Computed values

W3MoGeSi7 (Cm)
functional: DFT-PBEsol
unit-cell volume: 325.1 Å³
number of atoms in the cell: 24

tetragonal ScRu2Sb2 (#139)
functional: PET-MAD-S 1.6 (machine-learned potential)
unit-cell volume (Z = 2): 204.9 Å³

orthorhombic Ni5CuAl6 (#65)
functional: EAM (force field)
unit-cell volume: 321.2 Å³
number of atoms in the cell: 24

CsScBr3 (Pm-3m)
functional: DFT-PBE
unit-cell volume (5 atoms): 164.7 Å³

cubic In2ZrBr6 (#225)
functional: r2SCAN+rVV10
unit-cell volume (Z = 4): 1135 Å³
volume per atom: 31.52 Å³

Y2Al3Si2 (C2/m)
functional: MACE-MPA-0 (machine-learned potential)
unit-cell volume (14 atoms): 267.2 Å³
volume per atom: 19.08 Å³

rutile SnO2 (#136)
functional: r2SCAN+rVV10
unit-cell volume (6 atoms): 72.01 Å³

orthorhombic Sn4SbAs2 (#40)
functional: PET-OMat-S (machine-learned potential)
unit-cell volume: 889.3 Å³
number of atoms in the cell: 28

rhombohedral Sr2SeBr2 (#166)
functional: r2SCAN+D3(BJ)
unit-cell volume (hexagonal axes, 15 atoms): 511.2 Å³

GaN
functional: r2SCAN+D3(BJ)
unit-cell volume (4 atoms): 45.37 Å³

Ni3InN (Pm-3m)
functional: DFT (r2SCAN)
unit-cell volume (5 atoms): 56.75 Å³
volume per atom: 11.35 Å³

rhombohedral ordered Hg0.5Zn0.5S0.5Se0.5 (#160)
functional: optB88-vdW
unit-cell volume (hexagonal axes): 293.5 Å³
number of atoms in the cell: 12

rhombohedral CaZrBi2 (#166)
functional: DFT-PBE
unit-cell volume (hexagonal axes, 12 atoms): 363.0 Å³

monoclinic Al2SeS2 (#12)
functional: r2SCAN+rVV10
unit-cell volume (20 atoms): 424.8 Å³

tetragonal HgCd2SiO5 (#129)
functional: DFT (r2SCAN)
unit-cell volume: 236.5 Å³
number of atoms in the cell: 18

La2Pd4Ga3Al3 (P6/mmm)
functional: PET-OMat-S (machine-learned potential)
unit-cell volume: 225.5 Å³
number of formula units Z: 1